Crystal; Symmetry; System; Method; Remark; Result; observed
Li2PbSnSeS3; Cm; -; r2SCAN shifted to the HSE06 gap + spin-orbit coupling; -; "long-wavelength index of refraction 2.64; high-frequency dielectric constant 6.94; index of refraction n for 589 nm light 3.04; long-wavelength refractive-index anisotropy 0.088; optical anisotropy Δn (589 nm) 0.244; direct absorption onset at α = 1 μm⁻¹ 2.20 eV"; -
In3PaSn2Te6; C2/m; -; r2SCAN+rVV10; -; E_form -0.46 eV atom⁻¹; -
B1 P1 Si2; I-42d; -; r2SCANh; -; magnetic moment per atom 0.00 μ_B/atom; -
Pd1 Sm1 Tl1; P-62m; -; r²SCAN; -; ħω_ph at 50% of cumulative ρ(77 K) 8.6 meV; -
Sr2CuFeO3S; P4/nmm; -; r²SCAN; -; magnetic moment per atom 0.00 μ_B/atom; -
Cd1 Cu2 S4 Si1; Pmn21; substitutional Ca on the Cu site (CaCu), substituted fraction x = 1/8; GGA-PBEsol; -; ΔE_sub -1.08 eV; -
Al3 Au2 Hf1 Pt1 Zr2; Amm2; -; r²SCAN; -; "C44 68.5 GPa; C55 103 GPa; C66 104 GPa"; -
amorphous Zr0.37La0.36Hf0.27Ox; -; -; r2SCAN+rVV10; a learned potential made the glass; volumetric mass density 6.82 g cm⁻³; -
Ag3 O7 Si2 Y1; P63/m; -; HSE06; -; calculated minimum direct band gap 2.96 eV; -
Zn2Sn2As3P; C2; at 600 K; r2SCAN+rVV10; -; "50% quantile of the κL-weighted phonon frequency distribution 39 cm^-1; 90% quantile of the κL-weighted phonon frequency distribution 90 cm^-1"; -
TlMnCl3; Pnma; -; HSE06; -; "high-frequency dielectric constant 3.82; refractive index 1.95; birefringence 0.023; reflectance in the transparent region below the gap 0.104; electronic polarizability 14.2 Å³ per formula unit"; TlMnCl3 (G0, cubic perovskite, Pm-3m): refractive index = 1.9459 (at 577 nm, 337 K)
C8H6CrO4; P-1; -; HSE06; doubtful: it includes the strain energy of another functional's geometry; E_form -0.33 eV atom⁻¹; -
ordered Mg0.8Zn0.2Se; Cmc21; -; r2SCAN+rVV10; -; "crystal density 3.66 g cm⁻³; E_compound − E_competing phases 23 meV/atom; cohesive energy of the solid 3.57 eV atom⁻¹"; -
Cu1 Ge2 P3; Cc; -; HSE06; -; magnetic moment per atom 0.00 μ_B/atom; -
Ba3ZrTi2O9; P-3m1; -; r²SCAN; -; bulk elastic modulus 174 GPa; -
La1 Pd4 Y1; Cmcm; -; r²SCAN; -; "small-sphere absorption in water over the 400–700 nm range 14 μm²/μm³; small-sphere absorption in water over the 700–1350 nm range 7.0 μm²/μm³"; -
α-MoCl4; C2/m; on the lattice of NbCl4; r2SCAN+rVV10; doubtful: the cells may be in different spin or electronic states, so their differences needn't come from the stated change; magnetic moment per atom 0.20 μ_B/atom; -
As4 La2 Mg1 Rh3; P-4m2; -; r²SCAN; -; resistivity–mean free path product along the worst axis 34.2 ×10⁻¹⁶ Ω m²; -
Al1 Cu1 Te4 Zn2; I-42m; -; r2SCAN+rVV10; -; "modulus of rigidity 26 GPa; modulus of elasticity 68 GPa"; -
Ge1 In1 N2 Ta4; P-6m2; -; r²SCAN; -; E_form -0.53 eV atom⁻¹; -
Mg2 N3 Ta1; C2/c; -; optB86b-vdW; doubtful: it includes the strain energy of another functional's geometry; E_form -1.29 eV atom⁻¹; -
Be1 Cd1 Te2; Pmn21; hole-type charge carriers; r2SCAN + spin-orbit coupling; -; "600 K Seebeck coefficient when doped to 1e+18 carriers per cubic centimeter 534 μV/K; 600 K Seebeck coefficient when doped to 1e+19 carriers per cubic centimeter 340 μV/K; 600 K Seebeck coefficient when doped to 1e+20 carriers per cubic centimeter 169 μV/K; 600 K Seebeck coefficient when doped to 1e+21 carriers per cubic centimeter 48 μV/K"; -
Ba2 Pt1 Rh1 Sr6; Fm-3m; -; r²SCAN; -; "plasma frequency ωp 2.41 eV; root-mean-square Fermi velocity 3.95 ×10⁵ m/s; resistivity–mean free path product (ρλ) 35.4 ×10⁻¹⁶ Ω m²; transport spin polarization Pt -25 %"; -
B2 Mn5 V1 W2; P4/mbm; -; r²SCAN; -; "plasma frequency ωp 2.51 eV; root-mean-square Fermi velocity 2.35 ×10⁵ m/s; resistivity–mean free path product (ρλ) 21.3 ×10⁻¹⁶ Ω m²; minimum unscreened plasma frequency 1.80 eV; highest plasma frequency ωp in any direction 3.51 eV; ρ × λ (best axis) 12.7 ×10⁻¹⁶ Ω m²"; -
Al1 As1 O2 Si1 Y2 Zn1; R3m; -; r2SCAN+rVV10; -; "crystal density 4.86 g cm⁻³; E_compound − E_competing phases 220 meV/atom; cohesive energy of the solid 5.37 eV atom⁻¹"; -
Ru4 Sc5 Y1; P4/mmm; -; r²SCAN; -; density of electronic states at εF 0.70 per eV per atom; -
MoC (10−10) (tungsten carbide type) with a CuAu (101) overlayer; -; -; r2SCAN+rVV10; -; "separation work 2.97 J m-2; work of adhesion Wad (at most 2γ_metal) 2.81 J m-2; wetting angle θ 0 °; interlayer distance at the interface 1.82 Å"; -
Cd6 O8 Ti1; Fm-3m; at 4 GPa; GGA-PBEsol; doubtful: the gap is so narrow that the bands may be inverted; electron band mass 0.20 mₑ; -
In1 N2 Y3; P63/mmc; -; the RPA on the bulk modulus (on r2SCAN's orbitals); -; RPA bulk modulus 108 GPa; -
CsInB2N2; P63/mmc; (0001) surface; r²SCAN; -; surface formation energy 0.03 J m-2; -
Au1 Ti1 Zr2; P4/mmm; -; PET-OMat-S (machine-learned potential); -; frequency of the lowest Γ-point optical mode (negative values denote imaginary frequencies) 86.16 cm^-1; -
Au4 Bi2 Sb1 Sn1; I4/mmm; -; r2SCAN+rVV10; -; "5p-projected electron count per Sb site in the occupied bands 3.4; occupied Sb 5p band center relative to the Fermi level -3.35 eV"; -